Calculated properties

- Mg2IrP (Amm2): r²SCAN convex hull distance ΔE_hull 104 meV/atom, cohesive energy 4.04 eV/atom, Fermi-level density of states 0.39 per eV per atom, γ_bare 3.64 mJ/(mol K²), density 6.51 g/cc, formation energy with SOC -0.545 eV/atom
- FeNi14Ge (Amm2): r²SCAN convex hull distance ΔE_hull 66 meV/atom, cohesive energy 4.63 eV/atom, Fermi-level density of states 1.05 per eV per atom, γ_bare 39.4 mJ/(mol K²), density 9.15 g/cc
- Ti4GaC2Bi (P-6m2): r²SCAN convex hull distance ΔE_hull 66 meV/atom, cohesive energy 5.58 eV/atom, Fermi-level density of states 0.39 per eV per atom, γ_bare 7.36 mJ/(mol K²), density 6.96 g/cc, formation energy with SOC -0.687 eV/atom
- BaRhAgSb2 (P4/nmm): r²SCAN+rVV10 convex hull distance ΔE_hull 23 meV/atom, cohesive energy 4.11 eV/atom, Fermi-level density of states 0.38 per eV per atom, γ_bare 4.50 mJ/(mol K²), density 8.00 g/cc, formation energy with SOC -0.744 eV/atom